Computed values

1. C6H4F4Br2P2 (P-1): DFT-LDA cell volume 253.0 Å³, number of atoms in the cell 18
2. rubidium chloride (RbCl2) (I4/mmm): r2SCAN meta-GGA cell volume 423.5 Å³, number of atoms in the cell 12